DFT results

At the r²SCAN+rVV10 level, Mn2VSe6 [C2/m] (at 300 K) (remark: metallic, and in good metals electrons carry most of the heat; the lattice part leaves out scattering by electrons, so may be too high) shows a lattice thermal conductivity along the a axis of 3.4 W m⁻¹ K⁻¹, a κ$_L$ along b of 8.4 W m⁻¹ K⁻¹ and a c-axis lattice thermal conductivity of 2.9 W m⁻¹ K⁻¹.

According to r2SCAN, Ag7Zn3 [C2/m] has an average Bader volume of Ag of 17.4 Å³ and an average Bader volume of Zn of 13.7 Å³.